First-principles data

Within r2SCAN+U, O3-type sodium cobalt oxide is found to have a weighted surface energy of the Wulff shape of 1.19 J m-2, an area fraction of the dominant facet family in the Wulff shape of 89 %, a degree of flatness of the equilibrium particle shape of 1.01, an elongation of the Wulff shape of 1, a Wadell sphericity of the Wulff polyhedron of 0.83 and an E_f of a 5 nm nanoparticle of -1.433 eV per atom.

Hg2Tl7 in C2/m was studied in r2SCAN+rVV10, where its weighted surface energy of the Wulff shape equals 0.479 J m-2, its area fraction of the dominant facet family in the Wulff shape equals 24 %, its degree of flatness of the equilibrium particle shape equals 1.01, its elongation of the Wulff shape equals 1.02, its Wadell sphericity of the Wulff polyhedron equals 0.94 and its E_f of a 5 nm nanoparticle equals 0.106 eV per atom.

Within r2SCAN+rVV10, Ga2MoO6 in #136 (remark: with most of the surface rearranged) is found to have a weighted surface energy of the Wulff shape of 1.00 J m-2, an area fraction of the dominant facet family in the Wulff shape of 42 %, a degree of flatness of the equilibrium particle shape of 1, an elongation of the Wulff shape of 1.55, a Wadell sphericity of the Wulff polyhedron of 0.90 and an E_f of a 5 nm nanoparticle of -1.985 eV per atom.

C4Ta3Y in #166 (face: (0 0 1)) was studied in r2SCAN, where its weighted surface energy of the Wulff shape equals 1.45 J m-2, its area fraction of the dominant facet family in the Wulff shape equals 100 %, its degree of flatness of the equilibrium particle shape equals 1, its elongation of the Wulff shape equals 1.02, its Wadell sphericity of the Wulff polyhedron equals 0.81 and its E_f of a 5 nm nanoparticle equals -0.504 eV per atom.